orthorhombic ordered Zr₀.₅Ti₂.₅O (space group Imm2, no. 44); PBEsol+DMFT (remark: doubtful: the cells may differ in a second way, such as a distortion that only some of them made, so their differences needn't come from the stated change); linear specific heat coefficient γ: 4.520 mJ/(mol K²)
tetragonal CoPtNi₂ (space group P4/mmm, no. 123); PBEsol+DMFT; linear specific heat coefficient γ: 72.68 mJ/(mol K²)
Sc2TiN (space group Immm); PBEsol+DMFT; linear specific heat coefficient γ: 8.248 mJ/(mol K²)
orthorhombic WRhPt (space group Imm2, no. 44); PBEsol+DMFT; linear specific heat coefficient γ: 4.077 mJ/(mol K²)